DFT results

Task: estimate the r2SCAN+rVV10 with HSE06 band edges result for a MgAl2Se4 (0001) (R-3m)/MoTe2 (0001) (P63/mmc) stack.
Answer: valence-band edge of MgAl2Se4 above that of MoTe2 -0.45 eV and conduction-band edge of MgAl2Se4 above that of MoTe2 0.30 eV

Task: estimate the DFT (r2SCAN) result for Ca3YO4 [I4/mmm].
Answer: net magnetization 0.0 Bohr magnetons per atom

Task: estimate the DFT (r2SCAN) result for Ni2RhPt [P4/mmm].
Answer: density of states at the Fermi level with spin-orbit coupling 1.12 per eV per atom and E_coh (SOC) 4.92 eV per atom

Q: What does HISS give for cubic Laves phase NbCr2 (+1.5% biaxial strain in the (001) plane)?
A: The lowest optical phonon frequency at Γ (imaginary shown as negative) is 198.5 cm⁻¹.

Q: What does DFT (r2SCAN) give for Gd3As2Te [C2/m]?
A: The E_form is -1.7 eV per atom.

Task: estimate the DFT (r2SCAN) result for CoPt3Sb8 [R-3].
Answer: density of states at the Fermi level with spin-orbit coupling 0.33 per eV per atom

Task: estimate the r2SCAN+rVV10 result for the (151) surface of Pd2Ag4Sn [Cmmm].
Answer: surface energy γ 1.3 J/m2

Q: What does DFT (r2SCAN) give for Ti5ZnAl4 [P4/mmm]?
A: The saturation magnetization is 0.14 T and the electron spin polarisation at εF is -1 %.

Q: What does r2SCAN+rVV10 give for CsVH2Cl8 [C2/m]?
A: The size of the V NMR quadrupolar coupling CQ is 0.818 MHz, the highest-frequency V NQR line is 0.162 MHz, the EFG Vzz (H) is 1.97 ×10²¹ V/m², the η of the EFG at H is 0.00, the size of the H NMR quadrupolar coupling CQ is 0.136 MHz and the highest-frequency H NQR line is 0.102 MHz.

Task: estimate the r2SCAN shifted to the HSE06 gap result for Cr2NiB2 [Immm].
Answer: computed optical absorption onset relative to Eg 0.40 eV, direct optical absorption onset E_onset at 10 μm⁻¹ 1.21 eV, α_direct at λ = 589 nm 96 per μm and ideal solar conversion efficiency of a 0.5 micron thick PV cell without phonon-assisted absorption 18.2 %

Q: What does r2SCAN+rVV10 give for SrCaIrSi [R3m]?
A: The unscreened Drude plasma energy is 4.34 eV, the minimum unscreened plasma energy over polarizations is 2.31 eV, the lowest plasmon energy ħω_pl is 8.40 eV, the −Re(ε)/Im(ε) at a wavelength of 633 nm is 0.15, the total solar absorptance of an opaque surface is 44 % and the visible transmittance T_vis at a film thickness of 10 nm is 42 %.

Q: What does DFT (r2SCAN) give for YbCuAs2 [P4/nmm]?
A: The Yb spin moment magnitude (with SOC) is 0.13 μB.

Q: What does DFT (PBEsol) give for Pb5Mg2S5Se2 [R3m]?
A: The bulk modulus B0 is 61 GPa.

Task: estimate the DFT (r2SCAN) result for BaMgAgAl [R3m].
Answer: mean atoms-in-molecules (AIM) charge on Ba 1.19 e, mean atoms-in-molecules (AIM) charge on Mg 1.39 e, mean atoms-in-molecules (AIM) charge on Ag -1.70 e and mean atoms-in-molecules (AIM) charge on Al -0.88 e

Q: What does r2SCAN+rVV10 give for Al0.67Si0.17La0.16Ox glass (remark: a learned potential made the glass; this method failed its lab check; its conductivities tend to be low)?
A: The thermal conductivity at 300 K from Allen-Feldman theory is 1.01 W/(m·K) and the 300 K thermal diffusivity is 0.452 mm²/s.

Q: What does DFT (r2SCAN) give for ScZrAu2 [P4/mmm]?
A: The Zr spin moment magnitude (with SOC) is 0.21 μB.

Q: What does r2SCAN+rVV10 with HSE06 band edges give for a TiO2 (101) (I41/amd)/SnSe2 (0001) (P-3m1) stack?
A: The valence-band edge of TiO2 above that of SnSe2 is -1.95 eV and the conduction-band edge of TiO2 above that of SnSe2 is 0.37 eV.

Task: estimate the DFT (r2SCAN) result for SrRhGa2 [Cmcm].
Answer: mean atoms-in-molecules (AIM) charge on Sr 1.36 e, mean atoms-in-molecules (AIM) charge on Rh -1.20 e and mean atoms-in-molecules (AIM) charge on Ga -0.08 e

Task: estimate the DFT (r2SCAN) result for Cs2Ga2As2O [C2/m] (+2.25% shear strain between [100] and [010]).
Answer: lowest optical phonon frequency at Γ (imaginary shown as negative) 49.27 cm⁻¹

Task: estimate the DFT (r2SCAN) result for SrIrO3 [C2/c].
Answer: real part of the dielectric function at 633 nm 3.2 and dielectric loss factor ε″ at 633 nm wavelength 0.23

Task: estimate the r2SCAN+U result for NaSrCrF6 [P21/c].
Answer: electron effective mass 8.70 m_0

Q: What does r2SCAN+U give for Mn6OF11 [Cm]?
A: The electron effective mass is 2.50 m_0.

Task: estimate the DFT (PBEsol) result for Ca4Pt [Pm-3m].
Answer: cell volume per atom 35 Å^3/atom

Q: What does DFT (r2SCAN) give for K2CrTe3O12 [C2/m]?
A: The electron effective mass along a is 0.84 m_0, the conduction-band effective mass along b is 2.0 m_0 and the electron effective mass perpendicular to the ab plane is 45 m_0.